DFT results

formula, space group, system, functional, remark, surface energy γ [J m-2]
NaZrSe2, No. 166, (10-17) surface, DFT-r2SCAN, -, 0.42
SnGe7, No. 215, (111) surface, DFT-r2SCAN, -, 1.12
LuCo2Ge2, No. 139, "(103) surface, Co-terminated, with Ge beneath", DFT-r2SCAN, -, 1.28
BeRh2O4, No. 62, (121) surface, r²SCAN+U, -, 2.07
Au6Ag5Sn, No. 12, "(010) surface, 13.1 Å film", SevenNet-l3i5 (machine-learned potential), -, 0.80
BaMn2PAs, No. 107, "(100) surface, 3.8 Å film", MACE-MPA-0 (machine-learned potential), -, 1.06
KTlCl4, No. 88, "(001) surface, 11.3 Å film", DFT-HSE06, -, 0.06
Mn2Rh, Cmcm, (130) surface, DFT-r2SCAN, -, 1.94
HgIn6Te4, No. 2, (10-1) surface, r²SCAN+rVV10, perhaps lowered by a distortion, 0.36
Sr2SnGe, P21/m, "(001) surface, ending in Sr over Ge", DFT-r2SCAN, -, 0.90
Cu2BeSiTe4, No. 7, (010) surface, DFT-r2SCAN, -, 0.27
CaSbF5, Cc, (001) surface, DFT-r2SCAN, perhaps lowered by a distortion, 0.33
Ir2BeAl, Fm-3m, (210) surface, DFT-r2SCAN, -, 2.83
ZnInCrS4, Imma, "(110) surface, ending in half a plane of Zn over S", DFT-r2SCAN, -, 0.57
Zr2Be2Tl, P4/mbm, (001) surface, DFT-r2SCAN, -, 2.14
YAl3Te6, No. 163, (3-1-21) surface, r²SCAN+rVV10, -, 0.34
C54-TiSi2, -, "(110) surface, 6.2 Å film", DFT-PBEsol, -, 2.40
PoSe3, Im-3m, "(001) surface, 17.6 Å film", HSE12s, doubtful: it includes the strain energy of another functional's geometry, 0.14
Pd7SnP2, No. 69, "(110) surface, 7.9 Å film", AM05, doubtful: it includes the strain energy of another functional's geometry, 1.32
Y4Zr3O12, No. 12, (11-1) surface, DFT-r2SCAN, -, 0.95
Cu5Si2, No. 12, (31-1) surface, DFT-r2SCAN, -, 1.08
Nb6IrAl, No. 200, (321) surface, DFT-r2SCAN, -, 2.58
Co4Ni, No. 87, "(110) surface, terminated by a half layer of Ni, with Co beneath", DFT-r2SCAN, -, 2.76
Ca2Pd2Ag, No. 71, "(011) surface, terminated by a half layer of Ag, with Pd beneath", DFT-r2SCAN, -, 0.97